We ran SevenNet-l3i5 (machine-learned potential) on a selenium atom occupying an oxygen lattice site in Cs3PtO4 (I4/mmm, #139) (1 in 16) and found that its substitution energy is 1.0 eV. We ran r2SCAN meta-GGA on Y substituting for Sr (site 1 of 2) in α-SrSiO3 (C2/c) (1 in 6) and found that its substitution energy is 1.9 eV. We ran PET-OMAD-S (machine-learned potential) on a tin atom occupying an indium lattice site (next to 1 As and 5 Sb) in In7As3Sb4 (C2/m, #12) (1 in 21) and found that its substitution energy is -0.1 eV. When a cadmium atom occupying an antimony lattice site in Rh4Zn3Sb (I4/mmm, #139) (1 in 4) is calculated with r2SCAN meta-GGA, the substitution energy is 0.9 eV. When Pb substituting for Al (site 4 of 4) in Ta2NbAl9 (I4/mmm) (1 in 36) is calculated with HSE06 hybrid DFT, the substitution energy is 2.5 eV. When a strontium atom occupying a cesium lattice site in CsCl2 (I4/mmm, #139) (1 in 10) is calculated with MACE-MPA-0+D3(BJ) (machine-learned potential) (remark: doubtful: the cell's symmetry or starting geometry may have kept it from a lower structure), the substitution energy is -2.9 eV. When a zirconium atom occupying a niobium lattice site (6-fold site) in Nb3Si2 (P4/mbm, #127) (1 in 18) is calculated with r2SCAN meta-GGA, the substitution energy is -0.5 eV. When an aluminum atom occupying a vanadium lattice site in Ta2VO6 (P42/mnm, #136) (1 in 4) is calculated with r2SCAN meta-GGA (remark: not the ground state), the substitution energy is -0.3 eV.